Computed values

r²SCAN predicts that yttrium orthochromite (YCrO3) in R-3c, No. 167 (at the lattice parameters of LaCrO3) (remark: without LO-TO splitting) has a maximum zone-center phonon frequency (no LO-TO splitting) of 654 1/cm.